formula, space group, functional, result
Ti-Fe-Zn compound TiFe2Zn20, Fd-3m, DFT (PBEsol), highest Γ-point phonon frequency of the simulation cell 355.4 1/cm; VRH Poisson's ratio 0.267; polycrystalline longitudinal elastic wave velocity vl 5.091 km s⁻¹; transverse acoustic velocity vT in polycrystalline form 2.870 km s⁻¹; Debye temperature from elastic constants 397.6 K
InGa3AsN3, Pm, r2SCAN meta-GGA, highest Γ-point phonon frequency of the simulation cell 606.8 1/cm; mixing energy relative to InGa3As4 and InGa3N4 in the Pm structure 167.1 meV per atom